Compound & Symmetry & Case & Theory & Result \\
\hline
TiRhBi & F4̄3m, no. 216 & - & DFT (r2SCAN) & Bi 6p PDOS per atom integrated over occupied states 3.6; Bi 6p-band center vs. VBM (occupied states) -3.33 eV \\
wurtzite AlN & P63mc & S on N's site next to Sc on Al's site & DFT (r2SCAN) & binding energy (S_N[+1] + Sc_Al[0] -> (S_N–Sc_Al)[+1], energy cost of separating the pair) 0.03 eV; binding energy (S_N[0] + Sc_Al[0] -> (S_N–Sc_Al)[0], energy cost of separating the pair) 0.37 eV \\
Na₃Ni₂O₅ & P1̄, no. 2 & - & r2SCAN+U & magnetization M 0.0 Bohr magnetons per atom \\
Zr2PdPtCu2Al2 & P-4m2 & - & DFT (r2SCAN) & volume-normalized absorption cross section of a small nanosphere in water (400–700 nm) 15 μm²/μm³; volume-normalized absorption cross section of a small nanosphere in water (700–1350 nm) 4.6 μm²/μm³ \\